Computed values

Within r²SCAN+rVV10, KNa2GdBr6 [#146] is found to have a largest longitudinal piezoelectric strain coefficient of 11.5 pC/N, a largest longitudinal piezoelectric stress coefficient of 0.15 C/m², a largest transverse coefficient e31,f of a clamped film of 0.12 C/m², a hydrostatic piezoelectric coefficient of 3.3 pC/N, a least principal strain coefficient in a field along the polar axis of -4.1 pC/N and a largest piezoelectric shear coefficient of 12.8 pC/N.

Mg4MnTe5 [#82] was studied in r²SCAN+rVV10, where its largest longitudinal piezoelectric strain coefficient equals 4.15 pC/N, its largest longitudinal piezoelectric stress coefficient equals 0.15 C/m², its largest transverse coefficient e31,f of a clamped film equals 0.14 C/m², its hydrostatic piezoelectric coefficient equals 0.0 pC/N and its largest piezoelectric shear coefficient equals 7.2 pC/N.

Within DFT (r2SCAN), CrP2O7 [#4] is found to have a largest longitudinal piezoelectric strain coefficient of 3.3 pC/N, a largest longitudinal piezoelectric stress coefficient of 0.39 C/m², a largest transverse coefficient e31,f of a clamped film of 0.43 C/m², a hydrostatic piezoelectric coefficient of 2.3 pC/N, a least principal strain coefficient in a field along the polar axis of -3.25 pC/N and a largest piezoelectric shear coefficient of 7.8 pC/N.